We ran r²SCAN+U on NbVF6 in P-1 and found that its maximum phonon frequency is 635 cm⁻¹, its highest longitudinal-optic mode frequency at the Brillouin zone centre is 635 cm⁻¹, its average phonon wavenumber is 274 cm⁻¹, its Debye temp. (from avg. phonon frequency) is 525 K, its largest phonon band gap is 19 cm⁻¹ and its phonon zero-point energy EZP is 50.9 meV per atom.